When melt-quenched amorphous 70La₂O₃-30Ta₂O₅ (mol%) is calculated with r2SCAN+rVV10 (remark: a learned potential made the glass; this method failed its lab check; its conductivities tend to be low), the Allen-Feldman thermal conductivity (100 K) is 0.394 W/(m K), the Allen-Feldman thermal conductivity (150 K) is 0.520 W/(m K), the Allen-Feldman thermal conductivity (200 K) is 0.608 W/(m K), the Allen-Feldman thermal conductivity (250 K) is 0.668 W/(m K), the Allen-Feldman thermal conductivity (400 K) is 0.760 W/(m K) and the Allen-Feldman thermal conductivity (500 K) is 0.787 W/(m K).

We ran DFT-r2SCAN on NiPt₃ (Pmm2) and found that its site moments (Ni) is 1.13 μB.

We ran r2SCAN+rVV10 on VMo₃Se₈ (P-6m2) (at 600 kelvin) and found that its frequency below which heat is carried (50%) is 67 cm-1 and its frequency below which heat is carried (90%) is 126 cm-1.

We ran DFT-r2SCAN on NbRu (P4/mmm) and found that its formation energy is -0.2 eV per atom.

We ran optB88-vdW on Sr₂PtCu (R3m) (lattice fixed to that of Sr₂NiCu) and found that its density of states within about 0.2 eV of the Fermi level is 0.650 states/eV per atom and its mean Fermi velocity is 4.615 10⁵ m/s.

When Ag₂Zn₂Ga (C2/c) is calculated with DFT-r2SCAN, the absorption of a small sphere in water (400 to 700 nm) is 9.6 μm²/μm³ and the absorption of a small sphere in water (700 to 1350 nm) is 3.6 μm²/μm³.

When Na₂Fe(CO₃)(PO₄) (P2₁/m) is calculated with r2SCAN+U, the formation energy is -2.1 eV per atom.

When FeNi₅Pt (Imm2) is calculated with DFT-PBEsol, the volume is 11 Å³ per atom.

We ran r2SCAN+rVV10 on the (001) surface of CO2 (P42/mnm) (ending in half a plane of CO2 over CO2, from the bulk band edges) and found that its surface ionization energy is 8.6 eV.

When Cs₂AgPmI₆ (P-3m1) is calculated with r2SCAN+rVV10 (remark: 4f levels left out), the energy above hull is 0.0 meV/atom, the density is 4.98 g/cm³ and the formation energy with spin-orbit coupling is -1.443 eV/atom.

When AcAgOS (P4/nmm) (lattice fixed to that of AcAgOSe) is calculated with DFT-r2SCAN, the lowest optical phonon at the zone centre (negative if imaginary) is 19.67 cm⁻¹.

When F-43m NiMnSb(110) on C2/m Ni3Sn4(001) is calculated with r2SCAN+rVV10, the work of separation is 1.92 J/m², the shortest distance across is 2.45 Å and the contact potential is 0.11 eV.

We ran r2SCAN+rVV10 on SrLa₂InO (P4/mmm) and found that its mean Bader basin volume (Sr) is 19.8 Å³, its mean Bader basin volume (La) is 26.4 Å³, its mean Bader basin volume (In) is 45.7 Å³ and its mean Bader basin volume (O) is 13.6 Å³.

When the O_{P} defect in CdZnGe₂P₄ (I-4) (growth conditions giving the lowest defect formation energy) is calculated with r2SCAN with HSE06 band edges, the formation energy with Fermi level at valence band top (charge +1) is 1.10 eV, the formation energy with Fermi level at valence band top (charge 0) is 2.01 eV, the formation energy with Fermi level at valence band top (charge -1) is 2.93 eV, the formation energy with Fermi level at valence band top (charge -2) is 5.02 eV and the formation energy with Fermi level at valence band top (charge -3) is 7.05 eV.

We ran r2SCAN+U on KCu2H3S2O10 (C2/m) and found that its field gradient Vzz (K) is 0.67 ×10²¹ V/m², its field gradient's asymmetry (K) is 0.95, its quadrupole coupling size (K) is 0.976 MHz, its highest NQR line (K) is 0.556 MHz, its field gradient Vzz (Cu) is -19.9 ×10²¹ V/m² and its field gradient's asymmetry (Cu) is 0.04.

We ran DFT-r2SCAN on Ir₅Pt (Cmmm) (+2% (001) biaxial strain) and found that its lowest optical phonon at the zone centre (negative if imaginary) is 86.54 cm⁻¹.

We ran r2SCAN with spin–orbit coupling on YGaTe3 (Ama2) (remark: The undoped crystal's own electrons and holes change the coefficient by 10 μV/K or more up to 10¹⁸ per cm³ at 600 K and up to 10¹⁹ at 900 K, and the second set's often at heavier doping and lower temperature too. Those values hang on the gap, and on giving electrons and holes the same relaxation time. r2SCAN usually makes a gap too narrow. HSE06 gives these bands a gap of 0.84 eV) and found that its undoped Seebeck coefficient with scattering by density of states (300 K) is -329 μV/K, its undoped Seebeck coefficient with scattering by density of states (600 K) is -237 μV/K and its undoped Seebeck coefficient with scattering by density of states (900 K) is -168 μV/K.

When TmBi₂O₄Cl (P4/mmm) is calculated with DFT-r2SCAN, the mean Bader basin volume (Tm) is 11.9 Å³, the mean Bader basin volume (Bi) is 19.8 Å³, the mean Bader basin volume (O) is 12.9 Å³ and the mean Bader basin volume (Cl) is 28.1 Å³.

We ran DFT-HSE06 on α-hafnium oxyphosphate (C2/m) and found that its electronic permittivity is 2.98, its refractive index is 1.73, its birefringence is 0.028, its reflectance below the gap is 0.071 and its electronic polarisability is 16.1 Å³ per formula unit.

When SrVF6 (R-3m) (-1% biaxial strain in the (11-20) plane) is calculated with LDA+U, the theoretical band gap is 1.5 eV.

We ran r2SCAN+rVV10 on Rb₅O₂I (Cmcm) and found that its quadrupole coupling size (I) is 49.6 MHz and its highest NQR line (I) is 13.4 MHz.

We ran DFT-r2SCAN on Tl₂Zr₃S₆ (C2/m) and found that its density is 5.36 g/cm³, its energy above competing phases is 14 meV/atom, its cohesive energy is 5.02 eV/atom and its states at Fermi level is 0.38 per eV per atom.

We ran HSE06 with spin–orbit coupling on diindium sulfide (In₂S) (P31m) and found that its undoped Seebeck coefficient (300 K) is 63 μV/K, its undoped Seebeck coefficient (600 K) is 68 μV/K and its undoped Seebeck coefficient (900 K) is 56 μV/K.

We ran DFT-HSE06 on the Hg_{Ag} defect in Ag₄HgGe₂S₇ (Cc) (Wyckoff position 4a (0.06, 0.28, 0.36)) and found that its transition level above valence band (+1/0) is 1.61 eV and its transition level below conduction band (+1/0) is 0.01 eV.

When the (110) surface of Sm3Ni6Ga2 (Im-3m) (no spin) is calculated with DFT-r2SCAN, the surface energy is 1.3 J/m².

When the (112) surface of Cs2UO4 (Pnma) is calculated with r2SCAN+rVV10 (remark: perhaps lowered by a distortion), the surface energy is 0.4 J/m².

We ran r2SCAN+rVV10 on 2H-molybdenum(IV) selenide (P6₃/mmc) (at 300 kelvin) and found that its median free path (heat carriers) is 120 nm, its median speed (heat carriers) is 2.9 km/s and its median lifetime (heat carriers) is 30 ps.

When Co₄Ni₅ (I4/mmm) is calculated with DFT-r2SCAN, the absorption of a small sphere in water (400 to 700 nm) is 13 μm²/μm³ and the absorption of a small sphere in water (700 to 1350 nm) is 3.2 μm²/μm³.

When HfFe₆Ga₆ (Immm) is calculated with DFT-r2SCAN, the resistivity times mean free path along worst axis is 25.2 ×10⁻¹⁶ Ω m² and the spin polarisation of current is 54 %.

We ran DFT-r2SCAN on the (023) surface of InV2O5 (Cmcm) and found that its surface energy is 0.8 J/m².

We ran DFT-r2SCAN on SnGe₃O₈ (C2/m) and found that its hole mass (harmonic mean over directions) is 1.353 m_e.

When S on F's site in BaSr2F6 (I4/mmm) (site 4d at 0 0.5 0.25) is calculated with r2SCAN with HSE06 band edges (remark: further charges may be stable), the transition level above valence band (+3/+2) is 2.07 eV, the transition level below conduction band (+3/+2) is 6.59 eV, the transition level above valence band (+2/+1) is 2.37 eV, the transition level below conduction band (+2/+1) is 6.30 eV, the transition level above valence band (+1/0) is 3.59 eV and the transition level below conduction band (+1/0) is 5.07 eV.